{"compound": "NbSi₃C₄", "space_group": "R3m", "method": "PET-MAD-S 1.6 (machine-learned potential)", "cell volume V (hexagonal axes, Z = 3) [Å³]": 270.2, "volume per atom [Å³]": 11.26}